Simulation summary

| formula | symmetry | case | theory | remark | result |
|---|---|---|---|---|---|
| stillwellite-type barium borophosphate | - | substitutional K impurity at the Ba site, under the most favorable growth conditions for the defect | r2SCAN with HSE06 band edges | further charges may be stable | energy of formation for net charge 0 with the electron chemical potential at the VBM 1.19 eV; energy of formation for net charge -1 with the electron chemical potential at the VBM 2.61 eV |
| AgIrF7 | Pnma | - | r²SCAN | - | energy above hull (E_hull) 7 meV atom⁻¹; cohesive energy of the solid 3.36 eV/atom; theoretical density 4.96 g/cc; energy of formation including the spin-orbit interaction -1.584 eV/atom |
| SrRhAtO6 | P312 | - | r²SCAN | - | V_zz(Sr) -5.25 ×10²¹ V/m²; Sr quadrupolar asymmetry parameter η_Q 0.00; Sr NQCC (absolute value) 38.8 MHz; highest Sr NQR frequency 6.46 MHz; V_zz(Rh) 0.97 ×10²¹ V/m²; Rh quadrupolar asymmetry parameter η_Q 0.00 |
| NaEuGdH6 | P3 | - | r²SCAN | - | electron effective mass m_n* (density of states) 1.1 m_e; effective density of states in the conduction band at 300 K 3.1e+19 cm⁻³; energy difference from the first conduction band to the next with the same spin 0.71 eV; opposite-spin CB edge relative to the overall CB minimum 0.35 eV; energy separation to the next valence band of the same spin 0.00 eV; E_VBM − E_VBM(opposite spin) 2.98 eV |
| LiPSe2 | Cc | - | r²SCAN | - | energy above hull (E_hull) 71 meV atom⁻¹; cohesive energy of the solid 3.10 eV/atom; theoretical density 3.71 g/cc |
| Zr3CN2 | P-6m2 | neutral C monovacancy, supercell of 36 atoms | HSE12s | - | mean density of states in a window of roughly ±0.4 eV centred on E_F 0.238 states/eV per atom |
| Ga2Al2Sn | P4/mbm | - | r²SCAN | - | g(E_F) 0.35 per eV per atom |
| carlfriesite (CaTe3O8) | - | T/K = 600 | r²SCAN | - | a-axis lattice thermal conductivity of a single 100 nm grain 2.0 W/(m·K); lattice thermal conductivity along the b axis within a single 100 nm grain 1.3 W/(m·K); κ_L ∥ c (within one 100 nm grain) 2.4 W/(m·K) |
| Y3ScO6 | Cmc21 | - | r²SCAN | - | C11 245 GPa; C12 90.6 GPa; C13 79.0 GPa; C22 276 GPa; C23 70.0 GPa; C33 334 GPa |
| InGaZnO4 (IGZO) | P2/m | defect pair of a substitutional Hf impurity at the In site and a substitutional Si impurity at the Ga site, ordered arrangement of the alloy atoms | r²SCAN | - | binding energy for Hf_In^{+} + Si_Ga^{+} → (Hf_In-Si_Ga)^{2+} (> 0 is attractive) -0.12 eV |
| SrCu6Ga4 | P-6m2 | - | r²SCAN | - | V_zz(Sr) -1.16 ×10²¹ V/m²; Sr quadrupolar asymmetry parameter η_Q 0.00; Sr NQCC (absolute value) 8.57 MHz; highest Sr NQR frequency 1.43 MHz |
| TlNi2GeO3(AsO4) | R-3 | - | r2SCAN+U+rVV10 | - | maximum atomic magnetic moment μ_max 1.72 μ_B; saturation magnetisation μ_0M_s 0.00 T; energy advantage of parallel spin alignment over the best alternative arrangement -2 meV per magnetic atom |